Within DFT (r2SCAN), Mn5Al (C2/m) is found to have a cell volume V (Z = 2) of 172.8 Å³.
Within DFT-PBEsol, Ru7Co (P4/mmm) is found to have a cell volume V (Z = 1) of 103.9 Å³.
ZnTe (F-43m) was studied in Stillinger-Weber (force field), where its cell volume V (8 atoms) equals 227.1 Å³.
HfZr2VN4 (No. 139) was studied in DFT-PBEsol (remark: not the ground state), where its cell volume V (16 atoms) equals 177.3 Å³.
Cs5AuI4 (No. 139) was studied in PET-MAD-S 1.6+D3(BJ) (machine-learned potential), where its cell volume V (Z = 2) equals 1093 Å³ and its volume per atom equals 54.65 Å³.
CuZn5O6 (No. 156) was studied in DFT-PBEsol, where its cell volume V equals 141.0 Å³ and its number of atoms in the cell equals 12.
Within TM, Ba2LaBiO6 (No. 148) is found to have a cell volume V (hexagonal axes) of 511.6 Å³ and a number of formula units Z of 3.
Within DFT (r2SCAN), half-Heusler YPtSb is found to have a cell volume V of 285.5 Å³ and a number of atoms in the cell of 12.